Al3P2As [Imm2] | PBE+D3 | calculated bandgap 1.49 eV